Sr2Rh4GaGe3 in P-4m2 / r²SCAN / incompressibility: 116 GPa
Tl2Cu2SnSe4 in C2/m / SevenNet-0 (machine-learned potential) / incompressibility: 23 GPa
Ba4P2O in I4/mmm / r²SCAN / incompressibility: 45 GPa
kagome metal CsTi3Bi5 / MS2 / incompressibility: 26 GPa
vacancy-ordered double perovskite Cs2TcCl6 / r2SCAN+rVV10 / incompressibility: 16 GPa
CaPtCd in Pnma / r²SCAN / incompressibility: 77 GPa
Zr8FeRh3 in C222 / r²SCAN / incompressibility: 121 GPa
BaPdIn in C2/m / r²SCAN / incompressibility: 32 GPa